Calculated properties

[r2SCAN meta-GGA] La1 Ru1 Zn4 in Pmma, 99Ru Mössbauer spectrum: Ru isomer shift relative to Ru metal = -0.46 mm/s, Mössbauer quadrupole coupling of ruthenium = 0.97 mm/s, Vzz(Ru) = 12.5 ×10²¹ V/m², Ru quadrupolar asymmetry parameter ηQ = 0.64
[r2SCAN meta-GGA] K2In2RuO6 in C2/m, 99Ru Mössbauer spectrum: Ru isomer shift relative to Ru metal = -0.25 mm/s, Mössbauer quadrupole coupling of ruthenium = 1.20 mm/s, Vzz(Ru) = 15.4 ×10²¹ V/m², Ru quadrupolar asymmetry parameter ηQ = 0.19
[r2SCAN meta-GGA] Ca6 N5 Ru1 in Cmcm, 99Ru Mössbauer spectrum: Ru isomer shift relative to Ru metal = 0.28 mm/s, Mössbauer quadrupole coupling of ruthenium = 0.81 mm/s, Vzz(Ru) = 10.5 ×10²¹ V/m², Ru quadrupolar asymmetry parameter ηQ = 0.47
[r2SCAN meta-GGA] F6 K2 Li1 Ru1 in I4/mmm, 99Ru Mössbauer spectrum: Ru isomer shift relative to Ru metal = -0.75 mm/s, Mössbauer quadrupole coupling of ruthenium = -1.83 mm/s, Vzz(Ru) = -23.6 ×10²¹ V/m², Ru quadrupolar asymmetry parameter ηQ = 0.00
[r2SCAN meta-GGA] RuZn4 in I4/m, 99Ru Mössbauer spectrum: Ru isomer shift relative to Ru metal = -0.54 mm/s, Mössbauer quadrupole coupling of ruthenium = 0.55 mm/s, Vzz(Ru) = 7.08 ×10²¹ V/m², Ru quadrupolar asymmetry parameter ηQ = 0.00
[r2SCAN meta-GGA] Mo3 N1 Ru2 in P4_132, 99Ru Mössbauer spectrum: Ru isomer shift relative to Ru metal = 0.11 mm/s, Mössbauer quadrupole coupling of ruthenium = -0.07 mm/s, Vzz(Ru) = -0.92 ×10²¹ V/m², Ru quadrupolar asymmetry parameter ηQ = 0.00
[r2SCAN meta-GGA] Ti6RuGa3 in P21/m, 99Ru Mössbauer spectrum: Ru isomer shift relative to Ru metal = 0.11 mm/s, Mössbauer quadrupole coupling of ruthenium = 0.41 mm/s, Vzz(Ru) = 5.25 ×10²¹ V/m², Ru quadrupolar asymmetry parameter ηQ = 0.49
[r2SCAN meta-GGA] Ni1 Ru1 Sc4 in P4/mmm, 99Ru Mössbauer spectrum: Ru isomer shift relative to Ru metal = 0.06 mm/s, Mössbauer quadrupole coupling of ruthenium = 0.67 mm/s, Vzz(Ru) = 8.71 ×10²¹ V/m², Ru quadrupolar asymmetry parameter ηQ = 0.00
[r2SCAN meta-GGA] Cu1 Ru1 Ti2 in P4/mmm, 99Ru Mössbauer spectrum: Ru isomer shift relative to Ru metal = 0.11 mm/s, Mössbauer quadrupole coupling of ruthenium = 0.16 mm/s, Vzz(Ru) = 2.07 ×10²¹ V/m², Ru quadrupolar asymmetry parameter ηQ = 0.00